Calculations on LaRh2Ga (space group Pmmn, no. 59) with r2SCAN yield an electric field gradient Vzz at Ga of -4.54 ×10²¹ V/m², a quadrupole asymmetry parameter for gallium of 0.84, an absolute value of the nuclear quadrupole coupling constant of gallium of 18.8 MHz and a highest nuclear quadrupole resonance frequency of gallium of 10.4 MHz.

With r2SCAN+DMFT at 600 K with a fixed double counting, we obtain for Fe3PbGe2 (space group Cmmm) (double counting: fixed, kelvin: 600) a magnetic-ion PDOS normalized to the total DOS at the poorer DMFT gap edge (0 when the gap is absent or determined by a wide band) of 0.00 %.

With r2SCAN, we obtain for the (110) facet of PtHg (space group C2/m, no. 12) a specific surface energy of 0.83 J m⁻².

With HSE06+D3, we obtain for HfS2 (space group P6_3/mmc, no. 194) a volume per atom of 21.2 Å³/atom.

With r2SCAN, we obtain for La3Cu6Ga5 (space group Immm) a ⟨q_Bader⟩(La) of 1.41 e, a ⟨q_Bader⟩(Cu) of -0.39 e and a ⟨q_Bader⟩(Ga) of -0.37 e.

With r2SCAN, we obtain for CaCuAl2 (space group Cmcm) a C44 of 43.5 GPa, a C55 of 77.7 GPa and a C66 of 43.0 GPa.

With r2SCAN shifted to the HSE06 gap, we obtain for Cs3PmV2O8 (space group P-3m1, no. 164) a zero-frequency electronic refractive index of 1.84, an optical dielectric constant of 3.40, a n(589 nm) of 1.88, an optical birefringence (λ → ∞) of 0.023, a birefringence at a wavelength of 589 nm of 0.023 and an Abbe value of 31.

Calculations on the (100) facet of usovite-type Ba2CaCoV2F14 (a half-occupied layer of F termination above Ba) with r2SCAN+U yield a magnetization integrated within the sphere around each topmost V atom of 1.51 Bohr magnetons and a magnetization integrated within the sphere around each topmost Co atom of 2.62 Bohr magnetons.

Calculations on the SrZrxSn1−xO3 (x = 0.5)/YScxIn1−xO3 (x = 0.5) interface, (001) orientation, at the in-plane lattice constant of SrZr0.5Sn0.5O3 with a dielectric-dependent hybrid + SOC yield a barrier height for holes going from SrZr0.5Sn0.5O3 to YSc0.5In0.5O3 of -0.671 eV, a calculated band gap of SrZr0.5Sn0.5O3 of 6.703 eV and a calculated band gap of YSc0.5In0.5O3 of 6.096 eV.

With r2SCAN+rVV10, we obtain for Ba2PbPaS6 (space group P21/c) a number of 5p electrons per barium atom in filled states of 6.0, a normalized first moment of the occupied Ba 5p projected density of states about EF of -12.23 eV, a number of 6s electrons per lead atom in filled states of 1.7, a normalized first moment of the occupied Pb 6s projected density of states about EF of -7.41 eV, a number of 6p electrons per lead atom in filled states of 1.7 and a number of 6d electrons per protactinium atom in filled states of 2.9.

Calculations on Rh3InPbS2 (space group R-3m, no. 166) with r2SCAN yield an absorption cross section per unit volume of a small sphere in water from 400 to 700 nm of 16 μm²/μm³ and an absorption cross section per unit volume of a small sphere in water from 700 to 1350 nm of 4.2 μm²/μm³.

Calculations on LiScTl2 (space group P4/mmm, no. 123) with r2SCAN yield a DOS at EF with SOC of 0.48 per eV per atom.